Computed values

compound & symmetry & functional & result \\
\hline
rock-salt AgF & Fm-3m & r²SCAN & cell volume V (8 atoms) 119.4 Å³; volume per atom 14.92 Å³ \\
Ni₂Co₃ & I4/mmm, no. 139 & GGA-PBEsol & cell volume V 105.4 Å³; number of formula units Z 2 \\
CoNiP & P4/nmm, no. 129 & r²SCAN & cell volume V 65.68 Å³; number of atoms in the cell 6 \\
PdAuSn₂ & P3̄m1, no. 164 & PET-OMat-S (machine-learned potential) & cell volume V 88.64 Å³; number of formula units Z 1 \\
HfV3Si8 & Amm2 & GGA-PBEsol & cell volume V 324.9 Å³; number of formula units Z 2 \\
Pt₂BiSb & P6̄m2, no. 187 & r2SCAN+rVV10 & cell volume V (Z = 1) 86.80 Å³; volume per atom 21.70 Å³ \\
galena (lead sulfide) & - & DFT-LDA & cell volume V (Z = 4) 199.5 Å³ \\
Tl₂ZrS₃ & P2₁/m, no. 11 & r2SCAN+rVV10 & cell volume V 303.4 Å³; number of formula units Z 2; volume per atom 25.28 Å³ \\
Tl2Hg2ZrI6 & C2/m & r2SCAN+rVV10 & cell volume V (Z = 2) 879.3 Å³ \\
Ti₄NbMoAl₂ & I4/mmm, no. 139 & r²SCAN & cell volume V (16 atoms) 260.0 Å³ \\
InN & F-43m & PBEsol+D3(BJ) & cell volume V (Z = 4) 121.2 Å³ \\
LuS & F-43m & GGA-PBE & cell volume V (8 atoms) 212.4 Å³ \\